formula; symmetry; functional; result
GaAlNSb; Pmm2; DFT-PBE; "cell volume V 75.92 Å³; number of atoms in the cell 4"
Ir2Ni5V2; #2; DFT-r2SCAN; "unit cell volume 107.0 Å³; number of atoms in the cell 9; volume per atom 11.89 Å³"
ZrLaO2; #164; DFT-r2SCAN; "cell volume V (8 atoms) 133.9 Å³; volume per atom 16.74 Å³"
MnHfGe; #139; DFT-r2SCAN; conventional cell volume (12 atoms) 201.4 Å³